First-principles data

| crystal | space group | functional | real part of the dielectric function at 633 nm | Im(ε) at 633 nm |
|---|---|---|---|---|
| Al5Ru | P-62m | DFT (r2SCAN) | 21 | 40 |
| Cu3Ni | R-3m | DFT (r2SCAN) | -12 | 16 |
| Ni4GaAl | C2/m | DFT (r2SCAN) | -6.4 | 13 |
| BiAgMg2 | P4/mmm | DFT (r2SCAN) | -10 | 21 |
| Ni2YSi2 | I4/mmm | DFT (r2SCAN) | -1.3 | 9.5 |
| CuRh6Sc5 | Immm | DFT (r2SCAN) | -3.7 | 14 |
| Zr4Mg | I4/m | DFT (r2SCAN) | -6.7 | 22 |
| ScZrRu | Cmcm | DFT (r2SCAN) | 1.3 | 25 |
| Sn7Pd2Ca3 | Cmmm | DFT (r2SCAN) | -5.2 | 16 |
| Al5IrPa | P4/mmm | DFT (r2SCAN) | -1.5 | 24 |
| AgBaGe | Imm2 | DFT (r2SCAN) | 10 | 21 |
| In2AuPdSr | P4/nmm | DFT (r2SCAN) | -13 | 14 |
| Ga2AuPt | C2/m | DFT (r2SCAN) | -9.0 | 14 |
| Pd15HfY4 | P4/mmm | DFT (r2SCAN) | 22 | 19 |
| Y8P3NSe4 | R-3m | DFT (r2SCAN) | 1.7 | 3.1 |
| NiLuGe2 | Cmcm | DFT (r2SCAN) | 4.5 | 16 |
| CmO2 | Fm-3m | DFT (r2SCAN) | 3.1 | 3.3 |
| Ga2NbHf3 | Cmmm | DFT (r2SCAN) | 5.1 | 22 |
| WMo4 | I4/m | DFT (r2SCAN) | 3.9 | 31 |
| Mo4W4V3 | C2/m | DFT (r2SCAN) | -1.1 | 26 |
| Rh5VMg4 | P4/mmm | DFT (r2SCAN) | -3.8 | 19 |
| DyRh2Ge2 | I4/mmm | DFT (r2SCAN) | -0.57 | 16 |
| Ni3Mg2Si Laves phase | - | DFT (r2SCAN) | -9.9 | 16 |
| Zr3GeP | Cmcm | DFT (r2SCAN) | 1.0 | 19 |
| ZnCuIr | C2/m | DFT (r2SCAN) | 0.29 | 21 |
| CuPt2La | R-3m | DFT (r2SCAN) | -2.6 | 22 |
| AlTa2B | P63/mmc | DFT (r2SCAN) | 4.1 | 16 |
| Ca3InN | Pm-3m | DFT (r2SCAN) | 1.0 | 6.4 |
| AgPtLa2Ge4 | Amm2 | DFT (r2SCAN) | -0.59 | 18 |
| NiZrHfP | P21/m | DFT (r2SCAN) | 3.0 | 15 |
| Zr3Pt2 | P4/mbm | DFT (r2SCAN) | -7.0 | 23 |
| CuScSi | P21/m | DFT (r2SCAN) | 8.3 | 21 |